B2 CdAg
functional: DFT-r2SCAN
plasma frequency: 9.29 eV
rms Fermi velocity: 15.8 ×10⁵ m/s
resistivity times mean free path: 9.08 ×10⁻¹⁶ Ω m²

cubic Al2CoTa3C (Fd-3m, no. 227)
functional: DFT-r2SCAN
plasma frequency: 2.37 eV
rms Fermi velocity: 2.88 ×10⁵ m/s
resistivity times mean free path: 27.7 ×10⁻¹⁶ Ω m²

tetragonal AlAu6La (P4/mmm, no. 123)
functional: DFT-r2SCAN
plasma frequency: 5.23 eV
rms Fermi velocity: 7.83 ×10⁵ m/s
resistivity times mean free path: 15.3 ×10⁻¹⁶ Ω m²
lowest plasma frequency: 3.27 eV
highest plasma frequency: 5.98 eV
resistivity times mean free path along best axis: 12.3 ×10⁻¹⁶ Ω m²

tetragonal Pd9FeTi2 (P4/mmm, no. 123)
functional: DFT-r2SCAN
plasma frequency: 2.35 eV
rms Fermi velocity: 3.43 ×10⁵ m/s
resistivity times mean free path: 35.7 ×10⁻¹⁶ Ω m²
lowest plasma frequency: 2.30 eV
highest plasma frequency: 2.46 eV
resistivity times mean free path along best axis: 35.6 ×10⁻¹⁶ Ω m²

orthorhombic AlAg5La6 (Cmmm, no. 65)
functional: DFT-r2SCAN
plasma frequency: 3.03 eV
rms Fermi velocity: 3.51 ×10⁵ m/s
resistivity times mean free path: 20.7 ×10⁻¹⁶ Ω m²
lowest plasma frequency: 3.00 eV
highest plasma frequency: 3.08 eV
resistivity times mean free path along best axis: 19.5 ×10⁻¹⁶ Ω m²

La2Mn2C3 (C2/m)
functional: DFT-r2SCAN
plasma frequency: 2.59 eV
rms Fermi velocity: 2.96 ×10⁵ m/s
resistivity times mean free path: 22.8 ×10⁻¹⁶ Ω m²
lowest plasma frequency: 1.81 eV
highest plasma frequency: 3.38 eV
resistivity times mean free path along best axis: 14.6 ×10⁻¹⁶ Ω m²

NaRh2GeAs (I4mm)
functional: DFT-r2SCAN
plasma frequency: 4.13 eV
rms Fermi velocity: 6.70 ×10⁵ m/s
resistivity times mean free path: 19.7 ×10⁻¹⁶ Ω m²
lowest plasma frequency: 3.63 eV
highest plasma frequency: 4.98 eV
resistivity times mean free path along best axis: 15.1 ×10⁻¹⁶ Ω m²

tetragonal AgCuSc2 (P4/mmm, no. 123)
functional: DFT-r2SCAN
plasma frequency: 4.92 eV
rms Fermi velocity: 5.12 ×10⁵ m/s
resistivity times mean free path: 10.8 ×10⁻¹⁶ Ω m²
lowest plasma frequency: 4.86 eV
highest plasma frequency: 5.03 eV
resistivity times mean free path along best axis: 10.7 ×10⁻¹⁶ Ω m²

rhombohedral Al3PtZr2 (R-3m, no. 166)
functional: DFT-r2SCAN
plasma frequency: 2.08 eV
rms Fermi velocity: 3.36 ×10⁵ m/s
resistivity times mean free path: 41.0 ×10⁻¹⁶ Ω m²
lowest plasma frequency: 1.67 eV
highest plasma frequency: 2.26 eV
resistivity times mean free path along best axis: 36.4 ×10⁻¹⁶ Ω m²

SrPtAuAl2 (P4/nmm)
functional: DFT-r2SCAN
plasma frequency: 4.59 eV
rms Fermi velocity: 5.71 ×10⁵ m/s
resistivity times mean free path: 14.1 ×10⁻¹⁶ Ω m²
lowest plasma frequency: 3.37 eV
highest plasma frequency: 5.09 eV
resistivity times mean free path along best axis: 11.3 ×10⁻¹⁶ Ω m²

Bi6NbO12 (R-3)
functional: DFT-r2SCAN
plasma frequency: 1.46 eV
rms Fermi velocity: 1.49 ×10⁵ m/s
resistivity times mean free path: 39.1 ×10⁻¹⁶ Ω m²
lowest plasma frequency: 0.93 eV
highest plasma frequency: 1.66 eV
resistivity times mean free path along best axis: 31.4 ×10⁻¹⁶ Ω m²

tetragonal Pt4ScCa2Ge3 (P-4m2, no. 115)
functional: DFT-r2SCAN
plasma frequency: 3.17 eV
rms Fermi velocity: 3.68 ×10⁵ m/s
resistivity times mean free path: 19.0 ×10⁻¹⁶ Ω m²
lowest plasma frequency: 2.92 eV
highest plasma frequency: 3.29 eV
resistivity times mean free path along best axis: 17.1 ×10⁻¹⁶ Ω m²

orthorhombic Ba11Sb10 (Immm, no. 71)
functional: r2SCAN+rVV10
plasma frequency: 0.42 eV
rms Fermi velocity: 2.72 ×10⁵ m/s
resistivity times mean free path: 932 ×10⁻¹⁶ Ω m²
lowest plasma frequency: 0.35 eV
highest plasma frequency: 0.52 eV
resistivity times mean free path along best axis: 920 ×10⁻¹⁶ Ω m²

cubic GaRuCoCr (F-43m, no. 216)
functional: DFT-r2SCAN
plasma frequency: 0.39 eV
rms Fermi velocity: 1.25 ×10⁵ m/s
resistivity times mean free path: 449 ×10⁻¹⁶ Ω m²

FePd8In2 (Immm)
functional: DFT-r2SCAN
plasma frequency: 3.75 eV
rms Fermi velocity: 3.92 ×10⁵ m/s
resistivity times mean free path: 15.6 ×10⁻¹⁶ Ω m²
lowest plasma frequency: 3.24 eV
highest plasma frequency: 4.09 eV
resistivity times mean free path along best axis: 14.2 ×10⁻¹⁶ Ω m²

orthorhombic AlAu3Y4 (Pmm2, no. 25)
functional: DFT-r2SCAN
plasma frequency: 2.93 eV
rms Fermi velocity: 3.36 ×10⁵ m/s
resistivity times mean free path: 21.1 ×10⁻¹⁶ Ω m²
lowest plasma frequency: 1.67 eV
highest plasma frequency: 4.08 eV
resistivity times mean free path along best axis: 11.4 ×10⁻¹⁶ Ω m²

YSc2MgPt4 (R-3m)
functional: DFT-r2SCAN
plasma frequency: 5.14 eV
rms Fermi velocity: 5.73 ×10⁵ m/s
resistivity times mean free path: 11.2 ×10⁻¹⁶ Ω m²
lowest plasma frequency: 4.93 eV
highest plasma frequency: 5.24 eV
resistivity times mean free path along best axis: 10.8 ×10⁻¹⁶ Ω m²

tetragonal RuFe2Cr (P4/mmm, no. 123)
functional: DFT-r2SCAN
plasma frequency: 5.20 eV
rms Fermi velocity: 3.72 ×10⁵ m/s
resistivity times mean free path: 7.43 ×10⁻¹⁶ Ω m²
lowest plasma frequency: 5.18 eV
highest plasma frequency: 5.24 eV
resistivity times mean free path along best axis: 7.05 ×10⁻¹⁶ Ω m²

Ta2MnB2 (P4/mbm)
functional: DFT-r2SCAN
plasma frequency: 2.84 eV
rms Fermi velocity: 2.89 ×10⁵ m/s
resistivity times mean free path: 19.4 ×10⁻¹⁶ Ω m²
lowest plasma frequency: 2.63 eV
highest plasma frequency: 3.21 eV
resistivity times mean free path along best axis: 14.8 ×10⁻¹⁶ Ω m²

NbMo2 (Fmmm)
functional: DFT-r2SCAN
plasma frequency: 7.80 eV
rms Fermi velocity: 8.59 ×10⁵ m/s
resistivity times mean free path: 7.25 ×10⁻¹⁶ Ω m²
lowest plasma frequency: 7.51 eV
highest plasma frequency: 8.06 eV
resistivity times mean free path along best axis: 6.79 ×10⁻¹⁶ Ω m²

orthorhombic CuMgAs2 (Fmmm, no. 69)
functional: DFT-r2SCAN
plasma frequency: 4.30 eV
rms Fermi velocity: 5.82 ×10⁵ m/s
resistivity times mean free path: 18.3 ×10⁻¹⁶ Ω m²
lowest plasma frequency: 2.48 eV
highest plasma frequency: 5.50 eV
resistivity times mean free path along best axis: 13.4 ×10⁻¹⁶ Ω m²

monoclinic Au5Ca4Si2 (P2/m, no. 10)
functional: DFT-r2SCAN
plasma frequency: 3.67 eV
rms Fermi velocity: 5.53 ×10⁵ m/s
resistivity times mean free path: 22.1 ×10⁻¹⁶ Ω m²
lowest plasma frequency: 3.17 eV
highest plasma frequency: 4.00 eV
resistivity times mean free path along best axis: 20.0 ×10⁻¹⁶ Ω m²

Ba4Zn3Ga (Pmm2)
functional: DFT-r2SCAN
plasma frequency: 2.39 eV
rms Fermi velocity: 3.35 ×10⁵ m/s
resistivity times mean free path: 30.7 ×10⁻¹⁶ Ω m²
lowest plasma frequency: 1.15 eV
highest plasma frequency: 3.41 eV
resistivity times mean free path along best axis: 16.0 ×10⁻¹⁶ Ω m²

tetragonal Ga3Au4ScSr2 (P-4m2, no. 115)
functional: DFT-r2SCAN
plasma frequency: 3.69 eV
rms Fermi velocity: 5.10 ×10⁵ m/s
resistivity times mean free path: 19.1 ×10⁻¹⁶ Ω m²
lowest plasma frequency: 2.54 eV
highest plasma frequency: 4.15 eV
resistivity times mean free path along best axis: 15.1 ×10⁻¹⁶ Ω m²

Sr2Pt4InGe3 (P-4m2)
functional: DFT-r2SCAN
plasma frequency: 4.48 eV
rms Fermi velocity: 5.63 ×10⁵ m/s
resistivity times mean free path: 14.3 ×10⁻¹⁶ Ω m²
lowest plasma frequency: 3.24 eV
highest plasma frequency: 4.99 eV
resistivity times mean free path along best axis: 11.3 ×10⁻¹⁶ Ω m²

SrPt3Rh4O12 (Im-3)
functional: DFT-r2SCAN
plasma frequency: 1.14 eV
rms Fermi velocity: 1.47 ×10⁵ m/s
resistivity times mean free path: 60.2 ×10⁻¹⁶ Ω m²
spin polarisation of current: 27 %

orthorhombic IrVB3 (Cmcm, no. 63)
functional: DFT-r2SCAN
plasma frequency: 3.67 eV
rms Fermi velocity: 3.77 ×10⁵ m/s
resistivity times mean free path: 15.1 ×10⁻¹⁶ Ω m²
lowest plasma frequency: 2.53 eV
highest plasma frequency: 4.21 eV
resistivity times mean free path along best axis: 11.7 ×10⁻¹⁶ Ω m²

rhombohedral NbTi3S6 (R-3, no. 148)
functional: DFT-r2SCAN
plasma frequency: 1.76 eV
rms Fermi velocity: 2.15 ×10⁵ m/s
resistivity times mean free path: 37.4 ×10⁻¹⁶ Ω m²
lowest plasma frequency: 1.02 eV
highest plasma frequency: 2.03 eV
resistivity times mean free path along best axis: 29.2 ×10⁻¹⁶ Ω m²

orthorhombic ZnRhRuHf (Pmmm, no. 47)
functional: DFT-r2SCAN
plasma frequency: 4.60 eV
rms Fermi velocity: 5.30 ×10⁵ m/s
resistivity times mean free path: 13.1 ×10⁻¹⁶ Ω m²
lowest plasma frequency: 4.24 eV
highest plasma frequency: 4.89 eV
resistivity times mean free path along best axis: 11.1 ×10⁻¹⁶ Ω m²

Mg2Au5Zn (Pbam)
functional: DFT-r2SCAN
plasma frequency: 7.06 eV
rms Fermi velocity: 11.0 ×10⁵ m/s
resistivity times mean free path: 11.4 ×10⁻¹⁶ Ω m²
lowest plasma frequency: 6.86 eV
highest plasma frequency: 7.38 eV
resistivity times mean free path along best axis: 10.7 ×10⁻¹⁶ Ω m²

orthorhombic Pt3Ca2Ge5 (Ibam, no. 72)
functional: DFT-r2SCAN
plasma frequency: 3.34 eV
rms Fermi velocity: 5.16 ×10⁵ m/s
resistivity times mean free path: 24.3 ×10⁻¹⁶ Ω m²
lowest plasma frequency: 3.24 eV
highest plasma frequency: 3.44 eV
resistivity times mean free path along best axis: 23.9 ×10⁻¹⁶ Ω m²

tetragonal Ni4Ca2GeP3 (P-4m2, no. 115)
functional: DFT-r2SCAN
plasma frequency: 4.64 eV
rms Fermi velocity: 4.74 ×10⁵ m/s
resistivity times mean free path: 11.2 ×10⁻¹⁶ Ω m²
lowest plasma frequency: 3.97 eV
highest plasma frequency: 4.94 eV
resistivity times mean free path along best axis: 9.93 ×10⁻¹⁶ Ω m²